Calculated properties

MgZn2O3 [I-4m2]; DFT-PBEsol; unit-cell volume: 142.2 Å³; number of atoms in the cell: 12
GaCaBr3 [No. 161]; optB86b-vdW; unit-cell volume (hexagonal axes, 30 atoms): 980.7 Å³; volume per atom: 32.69 Å³
AlInZnSe4 [No. 82]; r2SCAN+rVV10; unit cell volume: 356.4 Å³; number of atoms in the cell: 14
ScSb3Se4Te2 [No. 160]; PBE+D3(BJ); unit cell volume (hexagonal axes, Z = 3): 816.7 Å³
CaMgAu2 [P4/mmm]; r2SCAN+SOC; unit cell volume: 81.32 Å³; number of atoms in the cell: 4; volume per atom: 20.33 Å³
CoNbSi2 [No. 129]; HSE12s; cell volume: 106.9 Å³; number of formula units Z: 2; volume per atom: 13.37 Å³
Ti3La4O12 [No. 148]; r2SCANh; unit-cell volume (hexagonal axes): 697.7 Å³; number of atoms in the cell: 57; volume per atom: 12.24 Å³
SnHgCu2Se4 [No. 31]; r2SCAN+rVV10; cell volume V (Z = 2): 388.6 Å³
HfCuAg [I4mm]; vdW-DF-C09; conventional cell volume (6 atoms): 97.78 Å³; volume per atom: 16.30 Å³
TcTi8Ca7O24 [No. 6]; DFT-r2SCAN; volume of the unit cell (40 atoms): 446.4 Å³; volume per atom: 11.16 Å³
Au3Ag2S5 [No. 12]; DFT-r2SCAN; unit cell volume (80 atoms): 1806 Å³
Mg4AsBr5 [P-62m]; DFT-r2SCAN; unit cell volume: 288.1 Å³; number of atoms in the cell: 10; volume per atom: 28.81 Å³
AgCdTiNbO6 [R3]; DFT-HSE06; conventional cell volume (hexagonal axes): 352.8 Å³; number of formula units Z: 3
Al4MgSr [No. 65]; DFT-HSE06; unit cell volume (12 atoms): 269.3 Å³; volume per atom: 22.44 Å³
In2SeS [No. 160]; r2SCAN+D3(BJ); volume of the unit cell (hexagonal axes): 335.5 Å³; number of formula units Z: 3
AlGa6P2As5 [No. 8]; GFN1-xTB (tight binding); cell volume V: 650.4 Å³; number of atoms in the cell: 28; volume per atom: 23.23 Å³
ordered In0.2Ga0.4Al0.4As [No. 160]; PET-OMat-S (machine-learned potential); unit cell volume (hexagonal axes): 744.7 Å³; number of atoms in the cell: 30
EuBr3 [Cmcm]; rev-vdW-DF2; cell volume: 467.6 Å³; number of formula units Z: 4
GaPTe2Se2 [No. 1]; DFT-r2SCAN; unit-cell volume: 183.2 Å³; number of atoms in the cell: 6
ZnPb5Se5Te [No. 143]; PET-OMat-S (machine-learned potential); cell volume: 437.6 Å³; number of formula units Z: 1
YMg3N3 [R-3m]; DFT-r2SCAN; unit cell volume (hexagonal axes, Z = 6): 551.5 Å³
Ga3CoFe2Zr3 [No. 174]; MACE-MPA-0 (machine-learned potential); unit cell volume: 140.9 Å³; number of formula units Z: 1; volume per atom: 15.65 Å³
NbTaTiN3 [No. 15]; PET-MAD-S 1.6 (machine-learned potential); unit cell volume (24 atoms): 247.1 Å³
Li2CdGeS3Se [Cm]; HSEsol; unit cell volume: 341.2 Å³; number of atoms in the cell: 16